Simulation summary

Formula  Symmetry  Theory  Result
hexagonal lanthanum zinc germanide LaZnGe  P6₃/mmc, hexagonal  r2SCAN  unit-cell volume 138.9 Å³; number of atoms in the cell 6; volume per atom 23.15 Å³
α-strontium phosphate  R3̄m, rhombohedral  r2SCAN  cell volume V (hexagonal axes, Z = 3) 498.8 Å³; volume per atom 12.79 Å³
K4CrAgAs2  Pmma  r2SCAN  unit-cell volume 480.2 Å³; number of atoms in the cell 16
ZnCdTe2  Pmc21  PBEsol  volume of the unit cell 247.2 Å³; number of formula units Z 2; volume per atom 30.90 Å³
tetragonal zirconium niobium antimonide Zr₂NbSb  P4/mmm, tetragonal  PBEsol  unit cell volume 81.66 Å³; number of atoms in the cell 4
monoclinic MnLuSiO₅  C2/c, monoclinic  r2SCAN  unit-cell volume (32 atoms) 354.9 Å³
hexagonal intermetallic Sc₅Tl₃  P6₃/mcm, hexagonal  r2SCAN  unit cell volume 382.7 Å³; number of atoms in the cell 16
tetragonal zinc aluminum telluride ZnAl₂Te  P4/mmm, tetragonal  r2SCAN+rVV10  cell volume V 84.48 Å³; number of formula units Z 1; volume per atom 21.12 Å³
trigonal magnesium zinc sulfide MgZn₂S₃  P3m1, trigonal  PBEsol  unit-cell volume (6 atoms) 121.8 Å³; volume per atom 20.31 Å³
cubic intermetallic MoFe₄Cu  F4̄3m, cubic  r2SCAN  unit cell volume (24 atoms) 293.8 Å³
Heusler Zn₂AgAu  -  PBE  unit cell volume 256.2 Å³; number of formula units Z 4
theta-alumina  C2/m, monoclinic  PBEsol  volume of the unit cell 188.5 Å³; number of atoms in the cell 20; volume per atom 9.424 Å³
Ti6MnCo  I4/mmm  SevenNet-0 (machine-learned potential)  unit cell volume 249.7 Å³; number of atoms in the cell 16
Rb2CaMgF6  Fm-3m  HSE06  unit cell volume 621.6 Å³; number of atoms in the cell 40; volume per atom 15.54 Å³
tetragonal intermetallic SrPdZn₃  I4mm, tetragonal  PET-OMat-S (machine-learned potential)  unit cell volume 207.6 Å³; number of atoms in the cell 10
orthorhombic ordered In₀.₆₂₅Sc₀.₃₇₅N  P222, orthorhombic  SevenNet-l3i5 (machine-learned potential)  cell volume (16 atoms) 247.4 Å³; volume per atom 15.46 Å³
monoclinic magnesium orthostannate  C2/m, monoclinic  MACE-MPA-0+D3(BJ) (machine-learned potential)  unit cell volume 160.6 Å³; number of formula units Z 2; volume per atom 11.47 Å³
wurtzite GaSb  P63mc  PET-OMAD-S (machine-learned potential)  unit cell volume (4 atoms) 114.0 Å³
tetragonal zirconium aluminum nitride Zr₂AlN₃  I4/mmm, tetragonal  PBEsol  cell volume V (Z = 2) 130.7 Å³
cubic thallium vanadium sulfide  I4̄3m, cubic  r2SCAN+rVV10  volume of the unit cell (Z = 2) 422.4 Å³
K2CoI4  I-42m  r2SCAN  unit cell volume 585.6 Å³; number of formula units Z 2
orthorhombic intermetallic CaZn₂  Imma, orthorhombic  BLYP  unit cell volume (12 atoms) 278.5 Å³
GeSb2Te4  I-4m2  PBEsol  unit cell volume 429.9 Å³; number of formula units Z 2; volume per atom 30.71 Å³
orthorhombic cerium iron silicide CeFeSi₂  Cmcm, orthorhombic  HISS  cell volume V (16 atoms) 257.3 Å³; volume per atom 16.08 Å³
trigonal UK₃Si₂O₈  P3̄m1, trigonal  r2SCAN+U  cell volume V 222.7 Å³; number of atoms in the cell 14
rhombohedral Ge₄SSeTe₂  R3m, rhombohedral  PET-OMat-S (machine-learned potential)  volume of the unit cell (hexagonal axes) 609.1 Å³; number of formula units Z 3
BaMg5P4  P-3m1  vdW-DF2  volume of the conventional unit cell (Z = 1) 232.3 Å³
tetragonal intermetallic Rh₄Cu  I4/m, tetragonal  HSE06  cell volume 132.2 Å³; number of formula units Z 2
trigonal intermetallic RbLaYPt₆  P3̄m1, trigonal  r2SCAN  unit cell volume (Z = 2) 358.4 Å³
tetragonal potassium platinum arsenide KPt₂As₂  I4/mmm, tetragonal  r2SCAN+rVV10  volume of the conventional unit cell (10 atoms) 222.8 Å³
cubic molybdenum aluminum silicide Mo₆AlSi  Pm3̄, cubic  TPSS  cell volume 119.2 Å³; number of formula units Z 1
monoclinic zinc molybdate  -  PET-OMat-S (machine-learned potential)  unit cell volume 136.0 Å³; number of atoms in the cell 12